Q: What does r2SCAN with HSE06 band edges give for the Ga/AlAs(001) contact (remark: this method failed a lab check: a barrier's change between two contacts on one III–V crystal; this method failed a lab check: a barrier's change between two nitrides or other such compounds on Si or Ge)?
A: The E_c − E_F at the interface is 0.99 eV and the E_F − E_v at the interface is 1.01 eV.

Q: What does r2SCAN meta-GGA give for WPd3 [I4/mmm] (-1% uniaxial strain along [110])?
A: The frequency of the lowest Γ-point optical mode (negative values denote imaginary frequencies) is 118.0 1/cm.

Task: estimate the r2SCAN meta-GGA result for the (010) surface of Sc2Mn3Ir [C2/m].
Answer: work function φ 3.72 eV

Q: What does r2SCAN + SOC give for Cu₂CdIn₂Se₅ [Cm] (remark: The undoped crystal's own electrons and holes change the coefficient by 10 μV/K or more up to 10¹⁹ per cm³ at 300 K, up to 10²⁰ at 600 K and up to 10²⁰ at 900 K, and the second set's often at heavier doping and lower temperature too. Those values, of which some even have their sign reversed, hang on the gap, and on giving electrons and holes the same relaxation time. r2SCAN can close a real gap. HSE06 gives these bands a gap of 0.58 eV)?
A: The undoped thermopower at 300 K with ∇T along the direction of best electrical conduction is 32 μV K⁻¹, the undoped thermopower at 600 K with ∇T along the direction of best electrical conduction is 22 μV K⁻¹, the undoped thermopower at 900 K with ∇T along the direction of best electrical conduction is 8 μV K⁻¹, the 300 K undoped thermopower along the axis of second-highest σ is -67 μV K⁻¹, the 600 K undoped thermopower along the axis of second-highest σ is -73 μV K⁻¹ and the 900 K undoped thermopower along the axis of second-highest σ is -77 μV K⁻¹.

Q: What does r2SCAN meta-GGA give for Sc₄Ru₅Sn [P4/mmm]?
A: The electron occupation of the 3d subshell per scandium atom is 1.8, the DOS-weighted average of E − E_F over occupied Sc 3d states is -1.81 eV, the electron occupation of the 4d subshell per ruthenium atom is 7.6, the DOS-weighted average of E − E_F over occupied Ru 4d states is -1.71 eV, the electron occupation of the 5s subshell per tin atom is 1.2 and the DOS-weighted average of E − E_F over occupied Sn 5s states is -8.38 eV.

Q: What does r2SCAN meta-GGA give for La₄Pt₂Au₅ [P2/m]?
A: The DOS at E_F with SOC is 0.64 per eV per atom.

Task: estimate the r2SCAN meta-GGA result for a-Zr–Al (78 at.% Zr and 22 at.% Al) (remark: a learned potential made the glass).
Answer: density (d) 5.899 g cm⁻³, ⟨CN⟩ 12.23, avg. bond length 3.133 angstrom and ΔE_form -0.114 eV atom⁻¹

Task: estimate the DFT (PBEsol) result for Li₂Au₂TiS₄ [I-42m].
Answer: electron band mass 0.54 mₑ

Task: estimate the r2SCAN meta-GGA result for BaMg₃Pb₂ [C2/m].
Answer: ⟨ε_2^inter⟩ (800–2500 nm) 24

Task: estimate the HSE06 hybrid DFT result for a C-on-N substitution in Al₁₁O₁₅N [P1].
Answer: triple donor level (+3/+2) above E_v 0.22 eV, triple donor level (+3/+2) below E_c 5.73 eV, double donor level (+2/+1) above E_v 1.30 eV, double donor level (+2/+1) below E_c 4.65 eV, donor level (+1/0) above E_v 1.67 eV and donor level (+1/0) below E_c 4.29 eV

Task: estimate the r2SCAN meta-GGA result for recoil-free γ-ray resonance absorption by iridium-193 in La₂IrSn₈ [P4/mmm].
Answer: isomer shift at Ir nuclei with respect to a metallic Ir absorber -0.98 mm/s

Q: What does r2SCAN shifted to the HSE06 gap give for bismuth niobate (BiNbO₄) [C2/c]?
A: The refractive index extrapolated to infinite wavelength is 2.41, the electronic contribution to the dielectric constant is 5.80, the n(589 nm) is 2.51, the birefringence Δn at long wavelengths is 0.153, the Δn at 589 nm is 0.195 and the Abbe number is 18.